DFT results

vanadium copper silicide VCuSi (space group Pnma) by r2SCAN → magnetic moment 0.00 μB per formula unit
Ga8AlGe3Br32 (space group C2/m) by rev-vdW-DF2 → magnetic moment 0.00 μB per formula unit
lithium uranium bromide Li2UBr6 (space group P-31c) by r²SCAN+D3(BJ) (remark: not the ground state) → magnetic moment 2.00 μB per formula unit
lanthanum aluminum silicide La4AlSi3 (space group Pmm2) by r2SCAN → magnetic moment 0.12 μB per formula unit
LiTiAl2 intermetallic (space group I4/mmm) by r2SCAN → magnetic moment 0.00 μB per formula unit
WMoCo intermetallic (space group Fddd) by r2SCAN → magnetic moment 0.00 μB per formula unit
CsScSnSe3 (space group Cmcm) by r²SCAN+rVV10 → magnetic moment 0.00 μB per formula unit
barium cerium copper sulfide BaCe2CuS5 (space group I4/mcm) by r2SCAN → magnetic moment 1.00 μB per formula unit
LaNi2Rh2Ge (space group Cmmm) by r2SCAN → magnetic moment 0.00 μB per formula unit
CrB-type VB by r2SCAN → magnetic moment 0.00 μB per formula unit
BaCrO4 (space group I41/a) by PBE → magnetic moment 0.00 μB per formula unit
KNaSiF6 (space group Pna2_1) by r2SCAN → magnetic moment 0.00 μB per formula unit
CaRu2Ga2 intermetallic (space group I4/mmm) by r2SCAN → magnetic moment 0.00 μB per formula unit
Fe2Co2N (space group P4/mmm) by PBE → magnetic moment 7.96 μB per formula unit
cerium gallium telluride CeGaTe2 (space group P2_1/m) by r²SCAN+rVV10 → magnetic moment 0.00 μB per formula unit
FeAu2Ni intermetallic (space group P4/mmm) by WC (remark: another spin order may be lower) → magnetic moment 3.19 μB per formula unit